Calculated properties

CdZn3S2Se2 (Cmm2)
functional: HLE17
mean electron effective mass: 0.19 electron masses

KAg₃CdC₆N₆ (P312), +1.5% biaxial strain in the (0001) plane
functional: GGA-PBEsol
calculated band gap: 2.29 eV

W3O8 (P2/c)
functional: r²SCAN+U
formation energy: -2.07 eV per atom
observed: W3O8 (monoclinic): formation enthalpy -2274 kJ/mol (298 K)

Co8Ni3 (C2/m)
functional: HSE
calculated band gap: 0.00 eV